Computed values

SOGGA11 run on Sn2GeSe3 (#156), -1.6% isotropic strain within the (11-20) plane (remark: doubtful: differences from other cells or methods may come from unequal k-meshes, smearings or other settings) finished: lowest optical phonon at the zone centre (negative if imaginary) = 80.41 cm⁻¹
r2SCAN run on K2TeSe3 (Cc) (remark: doubtful: it relaxed to a cell whose proportions differ from the given one's by over 8%) finished: lowest optical phonon at the zone centre (negative if imaginary) = 35.21 cm⁻¹, mean electronic relative permittivity = 4.175, long-wavelength refractive index (mean over directions) = 2.043
PET-OMAD-S (machine-learned potential) run on MgTi5 (#187), at p = 10 GPa finished: lowest optical phonon at the zone centre (negative if imaginary) = 48.57 cm⁻¹
PBEsol run on MgAgInAl (#8) finished: lowest optical phonon at the zone centre (negative if imaginary) = 94.73 cm⁻¹, electron-phonon coupling constant λ = 0.303, electrons' mean free path at 300 K = 17.41 nm
PBEsol run on NiAl4Pb (P4/mmm) finished: lowest optical phonon at the zone centre (negative if imaginary) = 77.66 cm⁻¹
MACE-MPA-0 (machine-learned potential) run on TaPt5 (#12), +3% isotropic strain within the (001) plane finished: lowest optical phonon at the zone centre (negative if imaginary) = 74.83 cm⁻¹
PBEsol run on Zr3Sn (#63), constrained to the Ti3Sn lattice finished: lowest optical phonon at the zone centre (negative if imaginary) = 85.55 cm⁻¹
EAM (force field) run on WCo2Al (#225) finished: lowest optical phonon at the zone centre (negative if imaginary) = 184.8 cm⁻¹
SevenNet-0 (machine-learned potential) run on cubic Laves phase TaCo2 finished: lowest optical phonon at the zone centre (negative if imaginary) = 57.11 cm⁻¹
PBEsol run on HfNbCS (#187) finished: lowest optical phonon at the zone centre (negative if imaginary) = 86.74 cm⁻¹, resistivity from phonons at 300 K (in the basal plane) = 22.18 μΩ cm, resistivity from phonons at 300 K (along c) = 52.74 μΩ cm, electron-phonon coupling constant λ = 0.557, electrons' mean free path at 300 K = 4.966 nm
r2SCAN+D3(BJ)-ATM run on wurtzite cadmium sulfide (#186), -1% axial strain in the [0001] direction finished: lowest optical phonon at the zone centre (negative if imaginary) = 40.78 cm⁻¹, mean electronic relative permittivity = 5.390, long-wavelength refractive index (mean over directions) = 2.322 [lab value: unstrained CdS (P63mc): electronic permittivity 5.26, refractive index 2.6 (at 500 nm, 298 K)]
r2SCAN run on C15 LaNi2 (Fd-3m) finished: lowest optical phonon at the zone centre (negative if imaginary) = 98.82 cm⁻¹
PBEsol run on beta-manganese monoboride finished: lowest optical phonon at the zone centre (negative if imaginary) = 239.4 cm⁻¹
r2SCAN run on CaBi2SnO6 (#146), +1% axial strain in the [11-20] direction finished: lowest optical phonon at the zone centre (negative if imaginary) = 57.72 cm⁻¹, mean electronic relative permittivity = 4.733, long-wavelength refractive index (mean over directions) = 2.176
r2SCAN run on CaAuSb (#186), uniaxially strained by +2.4% along [1-100], zero transverse strain finished: lowest optical phonon at the zone centre (negative if imaginary) = 44.34 cm⁻¹
PBEsol run on NiCuIn4 (#97) finished: lowest optical phonon at the zone centre (negative if imaginary) = 83.31 cm⁻¹, resistivity from phonons at 300 K (in the basal plane) = 9.221 μΩ cm, resistivity from phonons at 300 K (along c) = 10.94 μΩ cm, electron-phonon coupling constant λ = 0.460, electrons' mean free path at 300 K = 10.31 nm